DFT results

Formula & Symmetry & System & Method & Mean-field Curie temperature by the force theorem [K] \\
\hline
Co9P & P4/m, tetragonal & transition: Curie & PBE force theorem, mean field & 1237 \\